DFT results

Task: estimate the PBEsol+DMFT result for CrV2NbN4 (I-4m2).
Answer: largest lasting moment of a d shell in the paramagnet 2.522 μB and largest instantaneous moment of a d shell 2.809 μB

Task: estimate the PBEsol+DMFT result for D019 MoCo3 (P63/mmc).
Answer: largest lasting moment of a d shell in the paramagnet 0.222 μB, largest instantaneous moment of a d shell 1.765 μB and mass enhancement of the quasiparticles 1.517

Task: estimate the PBEsol+DMFT result for zirconium titanium germanide (ZrTiGe) (No. 189) (at 10 GPa).
Answer: largest lasting moment of a d shell in the paramagnet 0.185 μB, largest instantaneous moment of a d shell 1.636 μB and mass enhancement of the quasiparticles 1.153

Q: What does PBEsol+DMFT give for AgCo4Sn intermetallic (No. 216)?
A: The largest lasting moment of a d shell in the paramagnet is 0.739 μB, the largest instantaneous moment of a d shell is 1.559 μB and the mass enhancement of the quasiparticles is 2.316.